Simulation summary

* rutile-type zirconium dioxide: DFT (r2SCAN) unit cell volume 77.31 Å³, number of formula units Z 2, volume per atom 12.89 Å³
* hexagonal PtThGe (space group P63mc, No. 186): DFT-PBEsol unit cell volume (Z = 2) 127.0 Å³
* tetragonal lead dioxide (PbO2) (space group I41/amd, No. 141): WC cell volume V 203.7 Å³, number of atoms in the cell 12, volume per atom 16.98 Å³
* Al2Sc3N5 (space group C2/m): DFT-PBEsol unit cell volume 203.1 Å³, number of formula units Z 2, volume per atom 10.15 Å³
* cubic AgLi3Br4 (space group Pm-3m, No. 221): r²SCAN+D3(BJ) unit cell volume 171.7 Å³, number of atoms in the cell 8
* Ba2LaAlO5 (space group Pbcm): hybrid DFT (HSE06) cell volume V (Z = 4) 571.0 Å³
* tetragonal KSbTe2 (space group P4mm, No. 99): sX-LDA volume of the conventional unit cell (Z = 1) 147.4 Å³
* orthorhombic Sr4O2TeSe (space group Amm2, No. 38): SG4 volume of the conventional unit cell 421.0 Å³, number of atoms in the cell 16